HfS2Br2 (space group No. 12) was studied in r²SCAN+D3(BJ), where its unit cell volume equals 515.8 Å³, its number of atoms in the cell equals 20 and its volume per atom equals 25.79 Å³.
Within r²SCAN+rVV10, Cu5Si (space group P-62m) is found to have a volume of the conventional unit cell (Z = 1) of 68.34 Å³.